PBEsol+DMFT run on Co6Ru [C2/m] finished: γel = 82.32 mJ/(mol K²)
r2SCAN+rVV10 run on amorphous 66.3SiO2·30.1MgO·3.6Al2O3 (remark: a learned potential made the glass) finished: vibrational entropy S_vib at 300 K = 1.74 k_B per atom, zero-point energy = 96.5 meV/atom
PBEsol+DMFT run on Fe2PtAl3 [P4/mmm], (110) surface, 8.2 Å film finished: γel = 56.220 mJ/(mol K²)
r2SCAN run on GaGeLa [Cc] finished: E_hull = 8 meV/atom, cohesive energy per atom = 4.40 eV/atom, DOS at the Fermi level = 0.20 per eV per atom, bare Sommerfeld coefficient = 1.38 mJ/(mol K²), theoretical density = 6.65 g cm⁻³
r2SCAN run on La2MnGa10 [I4/mmm] finished: E_hull = 12 meV/atom, cohesive energy per atom = 3.50 eV/atom, DOS at the Fermi level = 0.28 per eV per atom, bare Sommerfeld coefficient = 8.6 mJ/(mol K²), theoretical density = 6.75 g cm⁻³
r2SCAN+rVV10 run on Bi2Ca2Eu2O [I4/mmm] finished: E_hull = 86 meV/atom, cohesive energy per atom = 4.13 eV/atom, DOS at the Fermi level = 0.10 per eV per atom, bare Sommerfeld coefficient = 1.61 mJ/(mol K²), theoretical density = 6.94 g cm⁻³, SOC-corrected formation energy = -1.666 eV/atom
PBEsol+DMFT run on CuTaTi [P4/nmm] finished: γel = 6.960 mJ/(mol K²)
r2SCAN, harmonic run on O5SrTi2 [Cmcm] finished: r2SCAN vibrational entropy at 298 K = 157.6 J/(mol K), highest Γ-point phonon frequency without LO-TO splitting (r2SCAN) = 728 1/cm, r²SCAN minimum phonon frequency (negative if imaginary, otherwise set to 0) = 0 1/cm, r2SCAN-calculated lowest optical vibrational frequency at Γ (minus sign for imaginary modes) = 78 1/cm, average phonon frequency (r2SCAN) = 353 1/cm, zero-point energy (r2SCAN) = 65.6 meV/atom